Simulation summary

Q: What does r2SCAN give for orthorhombic Sc₃RhGaAl₂Si₂ (Amm2)?
A: The mean Bader charge (Sc) is 1.52 e, the mean Bader charge (Rh) is -3.00 e, the mean Bader charge (Ga) is -0.23 e, the mean Bader charge (Al) is 1.53 e and the mean Bader charge (Si) is -2.19 e.

Q: What does r2SCAN with HSE06 band edges give for a Mo/InGaP₂ (110) stack (remark: this method failed a lab check: a barrier's change between two contacts on one III–V crystal; this method failed a lab check: a barrier's change between two nitrides or other such compounds on Si or Ge)?
A: The electron barrier is 0.846 eV and the hole barrier is 0.887 eV.

Task: estimate the GAM result for tetragonal Co₄Pt₅Cu (P4/mmm) (+3% biaxial strain in the (001) plane).
Answer: net moment 1.04 μB/atom

Task: estimate the r2SCAN, harmonic result for orthorhombic AgGaTeSe (I2₁2₁2₁) (element: Ag).
Answer: lowest optical phonon at Γ (negative if imaginary) by r2SCAN 23 cm⁻¹, highest phonon at Γ without the LO shift by r2SCAN 225 cm⁻¹, lowest phonon among the waves that double the cell (negative if imaginary) by r2SCAN 22 cm⁻¹, top of the phonon spectrum by r2SCAN 243 cm⁻¹, mean phonon frequency by r2SCAN 124 cm⁻¹ and ratio of the lowest phonon gap's upper edge to its lower (1 if there is no gap) by r2SCAN 1.19

Q: What does HSE06 give for rhombohedral Pb₂SbI (R-3m)?
A: The computed band gap is 0.16 eV.

Task: estimate the r2SCAN+rVV10 with HSE06 band edges result for an oxygen dopant on a sulfur site in monoclinic BiS₂ (bismuth disulfide) (C2/m) (site 4i at 0.16 0 0.84, in the growth that favours it most).
Answer: formation energy with Fermi level in mid gap 0.86 eV

Q: What does r2SCAN+rVV10, for the best-conducting or the mean polarisation give for monoclinic SbTe₂Se₆ (C2/m) (remark: above a zero of ε1 at 0.35 eV that is too damped to count)?
A: The energy of the lowest plasmon for the best-conducting or the mean polarisation is 7.60 eV.

Task: estimate the r2SCAN result for monoclinic CuScS₂ (C2/m) (at 300 K).
Answer: cubic forces at classical thermal displacements percent of harmonic 21, four phonon percent of heat carrying phonons scattering 12 and tunnelling percent of conductivity 6

Task: estimate the r2SCAN result for tetragonal ScRh₂Ge₂ (I4/mmm).
Answer: interband ε2 (3 eV) 12 and interband ε2 (5 eV) 8.2

Task: estimate the the RPA on formation and cohesion (on r2SCAN's orbitals) result for tetragonal MnFe₂Co₃ (P4/mmm).
Answer: cohesive energy by the RPA 4.02 eV per atom

Task: estimate the r2SCAN result for monoclinic GaAlSn (P2₁/m).
Answer: states at the Fermi level 0.40 per eV per atom

Q: What does r2SCAN give for orthorhombic ZrRuRhPt (Pmmm)?
A: The resistivity times mean free path along worst axis is 8.27 ×10⁻¹⁶ Ω m².

Task: estimate the r2SCAN+rVV10 result for orthorhombic Ba₂MnGaTe₅ (Cmc2₁).
Answer: volume 34.0 Å³/atom

Task: estimate the r2SCAN result for tetragonal Cr₃CoRh₄ (I4/mmm) (remark: metallic, and in good metals electrons carry most of the heat).
Answer: bulk over shear modulus 1.65, longitudinal sound speed 5.98 km/s, transverse sound speed 3.46 km/s, mean sound speed 3.84 km/s, Debye temperature 484 K and minimum lattice thermal conductivity 1.3 W/(m K)

Q: What does r2SCAN+U shifted to the HSE06 gap give for Na2MnFeO4 (P2/m)?
A: The computed onset above band gap is 0.83 eV, the onset of direct absorption at 10 per μm is 2.96 eV, the direct absorption at 589 nm is 0.50 per μm and the efficiency of an ideal solar cell 0.5 μm thick by direct absorption is 13.8 %.

Task: estimate the r2SCAN result for orthorhombic CaCu₂P₄ (Fddd).
Answer: interband ε2 (0.5 eV) 8.2, interband ε2 (0.75 eV) 6.4, interband ε2 (1 eV) 5.4, interband ε2 (1.25 eV) 5.4, interband ε2 (1.5 eV) 5.6 and interband ε2 (2 eV) 7.2

Q: What does r2SCAN give for Ca5Sn (Cmmm)?
A: The nearest neighbours (Ca–Sn) is 3.44 Å and the nearest neighbours (Ca–Ca) is 3.53 Å.

Task: estimate the r2SCAN result for a trigonal Mg₂Rh₃Te(0001) slab (P-3m1) (outermost layer Rh, subsurface Te and, on the other side, outermost layer Mg, subsurface Rh).
Answer: mean surface energy 1.11 J/m² and mean tensile surface stress averaged over directions 1.5 N/m

Q: What does r2SCAN give for a dilute Sb solute in Nb18Ga11Sb (C2)?
A: The heat of solution of the dopant is -0.32 eV, the heat of solution of the dopant at saturation is 0.65 eV, the change of volume by one atom of the dopant is 7.6 Å³ and the binding energy of the dopant with a vacancy is 0.95 eV.

Q: What does r2SCAN give for PrFeO3 (Pnma)?
A: The Neel temperature without 4f moments is 649 K, the mean field temperature without 4f moments is 880 K, the Curie Weiss temperature without 4f moments is -811 K, the magnon bandwidth is 101 meV and the fastest magnon speed is 35 km/s.

Task: estimate the PET-OMat-S (machine-learned potential) result for orthorhombic ordered In₀.₂₅Ga₀.₇₅Sb (Pmm2).
Answer: lowest optical phonon at the zone centre (negative if imaginary) 40.15 cm⁻¹, mean lattice thermal conductivity at 300 K 10.76 W/(m K) and mean lattice thermal conductivity at 300 K with a single isotope of each element 10.85 W/(m K)

Task: estimate the PBEsol result for MgMnTeO6 (P312) (at 2 GPa) (remark: not the ground state).
Answer: change in volume -1.566 %

Task: estimate the r2SCAN result for VCuSb (I4/mmm).
Answer: mean Bader basin volume (V) 11.6 Å³, mean Bader basin volume (Cu) 14.3 Å³ and mean Bader basin volume (Sb) 24.4 Å³

Task: estimate the r2SCAN result for WGe2 (Pnma).
Answer: superconducting temperature at other mu star (0.10) 0.00 K and superconducting temperature at other mu star (0.16) 0.00 K